crystal; symmetry; method; result; lab value
trigonal Ba1 Bi1 Mg2 Sb1; No. 156; r2SCAN+rVV10 and r2SCAN; "position of the strongest Raman peak 62 cm⁻¹; percent area of the most intense Raman band 50; scattering efficiency of the most intense Raman band 2100 ×10⁻⁹ per cm per sr; combined scattering efficiency of all Raman-active modes 4300 ×10⁻⁹ per cm per sr; average high-frequency dielectric constant ε_∞ 9.58"; -
cubic Cu2 Mg1; No. 227; r2SCAN meta-GGA; position of the strongest Raman peak 247 cm⁻¹; -
Ba2Sc2O5; Ima2; r2SCAN meta-GGA; "position of the strongest Raman peak 621 cm⁻¹; percent area of the most intense Raman band 18; scattering efficiency of the most intense Raman band 44 ×10⁻⁹ per cm per sr; combined scattering efficiency of all Raman-active modes 250 ×10⁻⁹ per cm per sr; average high-frequency dielectric constant ε_∞ 3.98"; -
alpha-boron; -; r2SCAN meta-GGA; "position of the strongest Raman peak 808 cm⁻¹; percent area of the most intense Raman band 47; scattering efficiency of the most intense Raman band 3000 ×10⁻⁹ per cm per sr; combined scattering efficiency of all Raman-active modes 6400 ×10⁻⁹ per cm per sr; average high-frequency dielectric constant ε_∞ 9.02"; B (beta-rhombohedral, R-3m): electronic permittivity 8.4 (polycrystal, short-wavelength side of the 21 um absorption band)
Li2PbGeS4; I-42m; r2SCAN meta-GGA; "position of the strongest Raman peak 364 cm⁻¹; percent area of the most intense Raman band 30; scattering efficiency of the most intense Raman band 1200 ×10⁻⁹ per cm per sr; combined scattering efficiency of all Raman-active modes 4200 ×10⁻⁹ per cm per sr; average high-frequency dielectric constant ε_∞ 6.70"; -
Heusler LiAg2Sn; Fm-3m; r2SCAN meta-GGA; position of the strongest Raman peak 83 cm⁻¹; -
CrO2F2; P21/c; r2SCAN+rVV10 and r2SCAN; "position of the strongest Raman peak 1091 cm⁻¹; percent area of the most intense Raman band 27; scattering efficiency of the most intense Raman band 370 ×10⁻⁹ per cm per sr; combined scattering efficiency of all Raman-active modes 1300 ×10⁻⁹ per cm per sr; average high-frequency dielectric constant ε_∞ 3.03"; -
orthorhombic Ba5 In4 S7 Te4; No. 44; r2SCAN+rVV10 and r2SCAN; "position of the strongest Raman peak 158 cm⁻¹; percent area of the most intense Raman band 12; scattering efficiency of the most intense Raman band 640 ×10⁻⁹ per cm per sr; combined scattering efficiency of all Raman-active modes 5100 ×10⁻⁹ per cm per sr; average high-frequency dielectric constant ε_∞ 5.89"; -